First-principles data

formula, symmetry, theory, result
Ca2Mg3Pt2Sn, "Cm, no. 8", DFT (r2SCAN), elastic constant (C46) 4.8 GPa
AgGa6Sn, "P-1, no. 2", DFT (r2SCAN), elastic constant (C11) 74.0 GPa; elastic constant (C12) 55.0 GPa; elastic constant (C13) 52.6 GPa; elastic constant (C22) 72.3 GPa; elastic constant (C23) 43.5 GPa; elastic constant (C33) 103 GPa
Ca2MgSn3Te6, "C2/m, no. 12", r2SCAN+rVV10, elastic constant (C11) 102 GPa; elastic constant (C12) 14.7 GPa; elastic constant (C13) 17.8 GPa; elastic constant (C22) 73.6 GPa; elastic constant (C23) 39.4 GPa; elastic constant (C33) 73.0 GPa
Nb12Sn3Sb, "Pmmm, no. 47", DFT (r2SCAN), elastic constant (C44) 38.8 GPa; elastic constant (C55) 41.0 GPa; elastic constant (C66) 39.5 GPa
InNbS2, "P63/mmc, no. 194", DFT (r2SCAN), elastic constant (C11) 136 GPa; elastic constant (C12) 48.8 GPa; elastic constant (C13) 6.0 GPa; elastic constant (C33) 117 GPa; elastic constant (C44) 11.4 GPa
K3GaSe3, "P21/c, no. 14", r2SCAN+rVV10, elastic constant (C46) -4.2 GPa
SrB2Se4, "Cc, no. 9", DFT (r2SCAN), elastic constant (C46) -1.6 GPa
AgBi6O4(AsO4)4, "P-1, no. 2", DFT (r2SCAN), elastic constant (C44) 51.5 GPa; elastic constant (C55) 35.6 GPa; elastic constant (C66) 23.3 GPa; elastic constant (C14) 5.6 GPa; elastic constant (C15) -13.3 GPa; elastic constant (C16) -6.2 GPa
Ba8N2S, "C2/m, no. 12", r2SCAN+rVV10, elastic constant (C46) -2.0 GPa
YMg2Au8, "C2/m, no. 12", DFT (r2SCAN), elastic constant (C11) 158 GPa; elastic constant (C12) 96.7 GPa; elastic constant (C13) 88.1 GPa; elastic constant (C22) 139 GPa; elastic constant (C23) 101 GPa; elastic constant (C33) 155 GPa
FeIrAs4, "P2/m, no. 10", DFT (r2SCAN), elastic constant (C11) 308 GPa; elastic constant (C12) 122 GPa; elastic constant (C13) 78.8 GPa; elastic constant (C22) 188 GPa; elastic constant (C23) 50.6 GPa; elastic constant (C33) 379 GPa
V3Mn8Ga, P3m1, DFT (r2SCAN), elastic constant (C11) 160 GPa; elastic constant (C12) 7.0 GPa; elastic constant (C13) 31.5 GPa; elastic constant (C33) 223 GPa; elastic constant (C44) 51.6 GPa; elastic constant (C14) 3.2 GPa
BaLa8Ir4, C2/m, DFT (r2SCAN), elastic constant (C46) 2.0 GPa
YBi3V4O16, "C222, no. 21", DFT (r2SCAN), elastic constant (C44) 85.0 GPa; elastic constant (C55) 40.2 GPa; elastic constant (C66) 40.4 GPa
Ba2MnSi2O7, "C2/c, no. 15", r2SCAN+U, elastic constant (C44) 26.0 GPa; elastic constant (C55) 35.5 GPa; elastic constant (C66) 26.7 GPa; elastic constant (C15) -23.8 GPa; elastic constant (C25) 3.2 GPa; elastic constant (C35) -15.4 GPa
CoRh2Te6, C2/m, r2SCAN+rVV10, elastic constant (C44) 18.1 GPa; elastic constant (C55) 20.5 GPa; elastic constant (C66) 34.3 GPa; elastic constant (C15) 6.5 GPa; elastic constant (C25) 16.9 GPa; elastic constant (C35) 18.0 GPa